First-principles data

DFT (r2SCAN) predicts that Ba$_{2}$Rh$_{3}$Sn (R$\bar{3}$m) has a Sn-site V$_{zz}$ of -11.8 ×10²¹ V/m² and a Sn-site field-gradient asymmetry parameter of 0.00.
DFT (r2SCAN) gives SrAgZn2Ge (Imm2) a Ge-site V$_{zz}$ of 6.34 ×10²¹ V/m², a Ge-site field-gradient asymmetry parameter of 0.15, an unsigned quadrupole coupling constant (QCC) of Ge of 30.0 MHz and a highest nuclear quadrupole resonance frequency of germanium of 5.00 MHz.
DFT (r2SCAN) predicts that CaPd$_{2}$Sn$_{2}$ (P4/nmm) has a Ca-site V$_{zz}$ of 0.56 ×10²¹ V/m², a Ca-site field-gradient asymmetry parameter of 0.00, an unsigned quadrupole coupling constant (QCC) of Ca of 0.555 MHz and a highest nuclear quadrupole resonance frequency of calcium of 0.119 MHz.
DFT (r2SCAN) gives GeIrO4 (Cmmm) a Ge-site V$_{zz}$ of 4.02 ×10²¹ V/m², a Ge-site field-gradient asymmetry parameter of 0.26, an unsigned quadrupole coupling constant (QCC) of Ge of 19.1 MHz and a highest nuclear quadrupole resonance frequency of germanium of 3.16 MHz.
r2SCAN+rVV10 gives Rb$_{2}$KUS$_{4}$ (P2/m) a K-site V$_{zz}$ of -2.12 ×10²¹ V/m², a K-site field-gradient asymmetry parameter of 0.83, an unsigned quadrupole coupling constant (QCC) of K of 3.09 MHz and a highest nuclear quadrupole resonance frequency of potassium of 1.71 MHz.
DFT (r2SCAN) gives SrMg4Ga4 (P42/nmc) a Sr-site V$_{zz}$ of -1.44 ×10²¹ V/m², a Sr-site field-gradient asymmetry parameter of 0.00, an unsigned quadrupole coupling constant (QCC) of Sr of 10.6 MHz, a highest nuclear quadrupole resonance frequency of strontium of 1.77 MHz, a Mg-site V$_{zz}$ of 0.66 ×10²¹ V/m² and a Mg-site field-gradient asymmetry parameter of 0.28.
DFT (r2SCAN) gives Pd$_{8}$AgBi$_{2}$ (C2/m) an Ag-site V$_{zz}$ of -1.79 ×10²¹ V/m², an Ag-site field-gradient asymmetry parameter of 0.63, a Bi-site V$_{zz}$ of -14.2 ×10²¹ V/m², a Bi-site field-gradient asymmetry parameter of 0.43, an unsigned quadrupole coupling constant (QCC) of Bi of 145 MHz and a highest nuclear quadrupole resonance frequency of bismuth of 23.7 MHz.
DFT (r2SCAN) predicts that ZrTi$_{2}$Ge (Cmcm) has a Zr-site V$_{zz}$ of -4.82 ×10²¹ V/m², a Zr-site field-gradient asymmetry parameter of 0.05, an unsigned quadrupole coupling constant (QCC) of Zr of 20.5 MHz, a highest nuclear quadrupole resonance frequency of zirconium of 6.15 MHz, a Ge-site V$_{zz}$ of -1.33 ×10²¹ V/m² and a Ge-site field-gradient asymmetry parameter of 0.32.
DFT (r2SCAN) gives RhPt$_{3}$Al (Cmcm) a Rh-site V$_{zz}$ of 1.95 ×10²¹ V/m², an Al-site V$_{zz}$ of 0.49 ×10²¹ V/m², an Al-site field-gradient asymmetry parameter of 0.77, an unsigned quadrupole coupling constant (QCC) of Al of 1.73 MHz and a highest nuclear quadrupole resonance frequency of aluminum of 0.476 MHz.
DFT (r2SCAN) gives ordered Y$_{2}$PSe$_{0.75}$S$_{0.25}$ (R$\bar{3}$m) a Se-site V$_{zz}$ of 0.58 ×10²¹ V/m², a Se-site field-gradient asymmetry parameter of 0.81 and a S-site V$_{zz}$ of 0.03 ×10²¹ V/m².
DFT (r2SCAN) gives Ti$_{4}$C$_{3}$Sb (P6$_{3}$/mmc) a Sb-site V$_{zz}$ of -27.0 ×10²¹ V/m², a Sb-site field-gradient asymmetry parameter of 0.00, an unsigned quadrupole coupling constant (QCC) of Sb of 355 MHz and a highest nuclear quadrupole resonance frequency of antimony of 106 MHz.
DFT (r2SCAN) gives TiAgIn (Cmcm) a Ti-site V$_{zz}$ of 0.48 ×10²¹ V/m², a Ti-site field-gradient asymmetry parameter of 0.41, an unsigned quadrupole coupling constant (QCC) of Ti of 2.89 MHz, a highest nuclear quadrupole resonance frequency of titanium of 0.609 MHz, an Ag-site V$_{zz}$ of 0.95 ×10²¹ V/m² and an Ag-site field-gradient asymmetry parameter of 0.26.
r2SCAN+rVV10 predicts that NH$_{4}$BH$_{4}$ (Pma2) has a N-site V$_{zz}$ of -0.197 ×10²¹ V/m², a N-site field-gradient asymmetry parameter of 0.94, an unsigned quadrupole coupling constant (QCC) of N of 0.097 MHz, a highest nuclear quadrupole resonance frequency of nitrogen of 0.096 MHz, a B-site V$_{zz}$ of 0.112 ×10²¹ V/m² and a B-site field-gradient asymmetry parameter of 0.95.
r2SCAN+rVV10 gives Sr$_{2}$Ni$_{2}$Si (R$\bar{3}$m) a Sr-site V$_{zz}$ of -5.35 ×10²¹ V/m², a Sr-site field-gradient asymmetry parameter of 0.00, an unsigned quadrupole coupling constant (QCC) of Sr of 39.4 MHz, a highest nuclear quadrupole resonance frequency of strontium of 6.57 MHz, a Ni-site V$_{zz}$ of 4.46 ×10²¹ V/m² and a Ni-site field-gradient asymmetry parameter of 0.00.
r2SCAN+rVV10 predicts that C2H3AgN6O2 (P2_1/c) has an Ag-site V$_{zz}$ of 13.2 ×10²¹ V/m² and an Ag-site field-gradient asymmetry parameter of 0.96.
DFT (r2SCAN) predicts that SrCoIrB$_{2}$ (I$\bar{4}$m2) has a Sr-site V$_{zz}$ of -9.46 ×10²¹ V/m², a Sr-site field-gradient asymmetry parameter of 0.00, an unsigned quadrupole coupling constant (QCC) of Sr of 69.8 MHz and a highest nuclear quadrupole resonance frequency of strontium of 11.6 MHz.